Compound	Symmetry	System	Functional	Remark	Result
In4AlN2P3	No. 160	-	DFT-PBEsol	-	wavenumber of the lowest-lying optical phonon at the Brillouin zone centre (negative if imaginary) 36.82 cm-1
Pb3Ge3Si2	Pmm2	-	DFT-PBEsol	-	wavenumber of the lowest-lying optical phonon at the Brillouin zone centre (negative if imaginary) 12.71 cm-1
TaTiNb4Si4	No. 83	+0.5% (001) biaxial strain	hybrid DFT (HSE06)	-	wavenumber of the lowest-lying optical phonon at the Brillouin zone centre (negative if imaginary) 97.28 cm-1
AgSeO4	No. 2	-	MACE-MPA-0 (machine-learned potential)	-	wavenumber of the lowest-lying optical phonon at the Brillouin zone centre (negative if imaginary) 58.14 cm-1
SrCu2Zn	No. 166	-	DFT (r2SCAN)	-	wavenumber of the lowest-lying optical phonon at the Brillouin zone centre (negative if imaginary) 67.94 cm-1; phonon-induced electrical resistivity parallel to the basal plane at 300 K 7.965 micro-ohm cm; c-axis resistivity due to electron-phonon scattering at 300 K 35.02 micro-ohm cm; total EPC strength λ 0.377; mean free path le of conduction electrons at 300 K 11.03 nm
Tl2MgBr2Cl2	No. 139	-	DFT-PBEsol	-	wavenumber of the lowest-lying optical phonon at the Brillouin zone centre (negative if imaginary) 23.20 cm-1; one-third of the trace of the high-frequency dielectric tensor 4.370; isotropically averaged refractive index n(λ → ∞) 2.091; ne − no -0.005
SrPdIn	No. 187	-	SevenNet-l3i5 (machine-learned potential)	doubtful: it relaxed to a cell whose proportions differ from the given one's by over 8%	wavenumber of the lowest-lying optical phonon at the Brillouin zone centre (negative if imaginary) 71.50 cm-1
LaNb2Al4	No. 139	-	DFT-PBEsol	-	wavenumber of the lowest-lying optical phonon at the Brillouin zone centre (negative if imaginary) 111.0 cm-1; phonon-induced electrical resistivity parallel to the basal plane at 300 K 87.50 micro-ohm cm; c-axis resistivity due to electron-phonon scattering at 300 K 42.96 micro-ohm cm; total EPC strength λ 0.897; mean free path le of conduction electrons at 300 K 2.219 nm
TiFeB2	No. 14	-	PET-OMat-S (machine-learned potential)	-	wavenumber of the lowest-lying optical phonon at the Brillouin zone centre (negative if imaginary) 157.4 cm-1
ZrPdIn2	No. 123	-	DFT-PBEsol	-	wavenumber of the lowest-lying optical phonon at the Brillouin zone centre (negative if imaginary) 102.3 cm-1; phonon-induced electrical resistivity parallel to the basal plane at 300 K 14.59 micro-ohm cm; c-axis resistivity due to electron-phonon scattering at 300 K 14.15 micro-ohm cm; total EPC strength λ 0.272; mean free path le of conduction electrons at 300 K 10.71 nm
TiTa2Nb3	No. 123	-	DFT (r2SCAN)	-	wavenumber of the lowest-lying optical phonon at the Brillouin zone centre (negative if imaginary) 52.43 cm-1
Ca2Au	No. 139	-	SevenNet-0 (machine-learned potential)	-	wavenumber of the lowest-lying optical phonon at the Brillouin zone centre (negative if imaginary) 92.76 cm-1
ordered Mg0.4Zn0.6S0.4Te0.6	No. 160	-	PET-MAD-S 1.6 (machine-learned potential)	-	wavenumber of the lowest-lying optical phonon at the Brillouin zone centre (negative if imaginary) 28.79 cm-1; lattice thermal conductivity (κxx + κyy + κzz)/3 at 300 K 6.481 W/m-K; basal-plane (⊥ c) lattice thermal conductivity at T = 300 K 7.496 W/m-K; κl,avg (300 K, no isotope scattering) 6.666 W/m-K
CuAlTe2	Pm	-	r2SCAN+D3(BJ)	-	wavenumber of the lowest-lying optical phonon at the Brillouin zone centre (negative if imaginary) 22.23 cm-1
ScAuAg2	No. 139	-	PET-OMat-S (machine-learned potential)	-	wavenumber of the lowest-lying optical phonon at the Brillouin zone centre (negative if imaginary) 87.52 cm-1
SiPtO4	No. 10	-	MACE-MPA-0 (machine-learned potential)	doubtful	wavenumber of the lowest-lying optical phonon at the Brillouin zone centre (negative if imaginary) 93.83 cm-1